Computed values

| formula | space group | method | result |
|---|---|---|---|
| MnS2 | Pa-3 | PET-OMat-S (machine-learned potential) | unit cell volume 163.7 Å³; number of formula units Z 4; volume per atom 13.64 Å³ |
| TlBi₁₁In₂₀Se₄₈ (thallium bismuth indium selenide) | F222 | HSEsol | unit cell volume 8960 Å³; number of atoms in the cell 320 |
| HfTiNbSi₆ (hafnium titanium niobium silicide) | Imm2 | r²SCAN | unit cell volume (18 atoms) 268.4 Å³ |
| Mo3ReS5TeSe2 | Pm | LDA | unit cell volume (12 atoms) 220.6 Å³ |
| ordered Cd₀.₅Hg₀.₅Te | R3m | PBE+D3(BJ) | unit cell volume (hexagonal axes, 12 atoms) 425.3 Å³ |
| FeV₂O₆ (iron vanadium oxide) | C2/c | r2SCAN+U | unit cell volume 490.7 Å³; number of formula units Z 4 |
| LuSnO (lutetium tin oxide) | P4/nmm | r²SCAN | unit cell volume 115.0 Å³; number of atoms in the cell 6 |
| intermetallic BaPt₃Ag₂ | P6/mmm | HSE06 | unit cell volume 121.7 Å³; number of atoms in the cell 6 |
| TlBi15O8F32 | P1 | r2SCAN+rVV10 | unit cell volume (56 atoms) 767.8 Å³ |
| intermetallic Mg₂Ta₂Sc | I4/mmm | LDA | unit cell volume 188.3 Å³; number of atoms in the cell 10 |
| Ge₂AsTe₆ | C2/c | r²SCAN | unit cell volume (36 atoms) 1060 Å³ |
| Mo5Pt | Cmmm | PET-MAD-S 1.6 (machine-learned potential) | unit cell volume (12 atoms) 187.4 Å³ |
| intermetallic SrTl₂ | P6₃/mmc | PET-OMat-S (machine-learned potential) | unit cell volume 195.5 Å³; number of atoms in the cell 6 |
| Hg₃WN₄ (mercury tungsten nitride) | I4̄2m | MACE-MPA-0 (machine-learned potential) | unit cell volume (Z = 2) 265.5 Å³; volume per atom 16.59 Å³ |
| Ga₃InTe₂Se₂ | P3m1 | PBE+D3(BJ) | unit cell volume 226.7 Å³; number of formula units Z 1 |
| Mo₂TiCN₂ | P3m1 | AM05 | unit cell volume (Z = 1) 59.14 Å³; volume per atom 9.857 Å³ |
| KH | Fm-3m | PET-OMat-S+D3(BJ) (machine-learned potential) | unit cell volume (Z = 4) 174.1 Å³ |
| ordered Hf₀.₅Zr₀.₅S₂ | P2₁/m | PBEsol | unit cell volume 233.1 Å³; number of atoms in the cell 12 |
| SrInO6I | P312 | r²SCAN | unit cell volume (Z = 1) 133.3 Å³ |
| Zr₂TiN₃ (zirconium titanium nitride) | I4/mmm | PET-OMat-S (machine-learned potential) | unit cell volume 137.3 Å³; number of formula units Z 2; volume per atom 11.44 Å³ |
| ordered SrAl₀.₅Ga₁.₅S₂Se₂ | Pm | r2SCAN+D4 | unit cell volume 351.0 Å³; number of atoms in the cell 14 |
| cesium hexafluorohafnate | P6₃mc | r²SCAN | unit cell volume (Z = 2) 368.8 Å³ |
| intermetallic Pd₂AgHg | P4/mmm | r²SCAN | unit cell volume (Z = 1) 67.04 Å³ |
| TlPb2AcBr8 | P2/m | r2SCAN+rVV10 | unit cell volume 459.5 Å³; number of atoms in the cell 12 |
| intermetallic Y₃AuAl₂ | P4/mmm | r²SCAN | unit cell volume 140.9 Å³; number of formula units Z 1; volume per atom 23.49 Å³ |
| intermetallic CaPd₂InGa | P4/nmm | r²SCAN | unit cell volume 204.0 Å³; number of atoms in the cell 10 |
| Lu₄C₃ (lutetium carbide) | I4̄3d | r2SCAN+rVV10 | unit cell volume 435.7 Å³; number of atoms in the cell 28; volume per atom 15.56 Å³ |
| zinc-blende aluminum antimonide | - | PBEsol+SOC | unit cell volume 234.8 Å³; number of atoms in the cell 8 |
| HfZrTa₂O₈ (hafnium zirconium tantalum oxide) | P4̄m2 | SevenNet-l3i5 (machine-learned potential) | unit cell volume 134.7 Å³; number of formula units Z 1 |
| Tl₅HF₄ | C2/m | PBEsol | unit cell volume 407.4 Å³; number of atoms in the cell 20 |
| SnCaSb₂O₈ | C2/m | SevenNet-l3i5+D3(BJ) (machine-learned potential) | unit cell volume (24 atoms) 304.9 Å³ |
| SrNpO₈Se₂ | P1̄ | r2SCAN+U | unit cell volume (24 atoms) 394.6 Å³; volume per atom 16.44 Å³ |